Ca2LaMg (P4mm)
functional: r²SCAN
conventional cell volume: 148.8 Å³
number of formula units Z: 1
volume per atom: 37.21 Å³

Tl₂CuGeCl₅ (#36)
functional: r²SCAN+rVV10
conventional cell volume (Z = 4): 925.9 Å³
volume per atom: 25.72 Å³

Mg₂HfAu₃ (#123)
functional: r²SCAN
conventional cell volume (Z = 1): 108.8 Å³
volume per atom: 18.13 Å³

TaVO₅ (#6)
functional: GGA-PBE
conventional cell volume: 90.95 Å³
number of atoms in the cell: 7

TiWAl4 (Amm2)
functional: PET-OMat-S (machine-learned potential)
conventional cell volume: 186.4 Å³
number of atoms in the cell: 12
volume per atom: 15.53 Å³

Ba₃Er₂Cu₂PtO₁₀ (#12)
functional: r²SCAN
conventional cell volume (Z = 2): 510.5 Å³

Sn₅SSeTe₃ (#8)
functional: GGA-PBEsol
conventional cell volume (20 atoms): 568.4 Å³

Zn₄TeSeS₂ (#111)
functional: PBEsol+D3(BJ)
conventional cell volume (8 atoms): 176.0 Å³

Ta₈Rh₂GaSn (#89)
functional: GGA-PBEsol
conventional cell volume: 207.2 Å³
number of atoms in the cell: 12

Ni₂InSb (#225)
functional: SCAN
conventional cell volume (Z = 4): 250.6 Å³

Y4InS2 (Cmcm)
functional: r²SCAN+rVV10
conventional cell volume: 696.6 Å³
number of atoms in the cell: 28
volume per atom: 24.88 Å³

Sc₄SbTe₃ (#47)
functional: GGA-PBEsol
conventional cell volume (8 atoms): 196.2 Å³

Ba₃Ca₃BiSb₂H₃ (#155)
functional: SevenNet-0 (machine-learned potential)
conventional cell volume (hexagonal axes): 1078 Å³
number of formula units Z: 3
volume per atom: 29.95 Å³

Zn₂TiO₄ (#95)
functional: HSE
conventional cell volume: 303.0 Å³
number of formula units Z: 4

LiZrTiTaC₂S₂ (#160)
functional: r²SCAN
conventional cell volume (hexagonal axes): 325.9 Å³
number of formula units Z: 3

FeIr₄ZnGa₂ (#123)
functional: r²SCAN
conventional cell volume: 109.0 Å³
number of atoms in the cell: 8
volume per atom: 13.63 Å³

V₆AlGe (#38)
functional: r²SCAN
conventional cell volume (16 atoms): 216.0 Å³

K₃SO₂ (#143)
functional: GGA-PBE
conventional cell volume (12 atoms): 278.3 Å³
volume per atom: 23.19 Å³

RbYSeTe (#160)
functional: PET-MAD-S 1.6 (machine-learned potential)
conventional cell volume (hexagonal axes, 12 atoms): 407.6 Å³

Gd₄GaSbS₉ (#41)
functional: GGA-PBEsol
conventional cell volume (120 atoms): 2582 Å³

Mg₃IrCu (#63)
functional: r²SCAN
conventional cell volume: 324.6 Å³
number of formula units Z: 4
volume per atom: 16.23 Å³

Ti₂GaN (#194)
functional: B3LYP
conventional cell volume: 105.1 Å³
number of atoms in the cell: 8

PbNb₆S₁₆ (#38)
functional: GGA-PBEsol
conventional cell volume (46 atoms): 1012 Å³

Si₃Ge₆C (#160)
functional: GGA-PBEsol
conventional cell volume (hexagonal axes): 591.3 Å³
number of atoms in the cell: 30

La₂Ni₃As₄ (#115)
functional: r²SCAN
conventional cell volume: 167.8 Å³
number of formula units Z: 1
volume per atom: 18.65 Å³

V₃Sb₄ (#12)
functional: GGA-PBEsol
conventional cell volume: 276.8 Å³
number of atoms in the cell: 14

Hf₂CrIr (#123)
functional: HSE
conventional cell volume (Z = 1): 68.83 Å³
volume per atom: 17.21 Å³

Hf₃Zr₃S₂Se₁₀ (#8)
functional: r²SCAN+D3(BJ)
conventional cell volume: 896.2 Å³
number of atoms in the cell: 36
volume per atom: 24.89 Å³

V₂WMoS₈ (#44)
functional: rev-vdW-DF2
conventional cell volume: 419.8 Å³
number of atoms in the cell: 24
volume per atom: 17.49 Å³

Ba₂CoB₆O₁₂ (#148)
functional: r²SCAN+U
conventional cell volume (hexagonal axes): 722.6 Å³
number of atoms in the cell: 63

TaNbSe3 (P21/m)
functional: GGA-PBE
conventional cell volume: 205.8 Å³
number of formula units Z: 2

InCrF₃ (#140)
functional: r²SCAN+U
conventional cell volume (Z = 4): 307.0 Å³